First-principles data

According to SevenNet-l3i5+D3(BJ) (machine-learned potential), chalcopyrite MgSiAs2 (I-42d) has a cell volume (16 atoms) of 370.1 Å³.

At the PET-OMat-S (machine-learned potential) level, trigonal Zr5TaC4Si2 (P-3m1) shows a unit cell volume (Z = 1) of 177.8 Å³.

At the PBE level, cubic TiRb2Br6 (Fm-3m) shows a volume of the unit cell (Z = 4) of 1259 Å³.

At the r2SCAN level, hexagonal Mn3Nb2Si (P6_3/mmc) shows a unit cell volume of 164.0 Å³, a number of formula units Z of 2 and a volume per atom of 13.67 Å³.

According to r2SCAN, CsKLi2Se2 (P4mm) has a unit cell volume (6 atoms) of 165.1 Å³ and a volume per atom of 27.52 Å³.

At the r2SCAN level, orthorhombic Sn3Pd5La (Cmcm) shows a cell volume V of 754.2 Å³ and a number of atoms in the cell of 36.

According to PET-OMAD-S (machine-learned potential), orthorhombic Al3AsSb2 (Imm2) has a cell volume (12 atoms) of 322.7 Å³.

According to PBEsol, chalcopyrite InCuSe2 has a volume of the unit cell of 384.2 Å³, a number of formula units Z of 4 and a volume per atom of 24.02 Å³.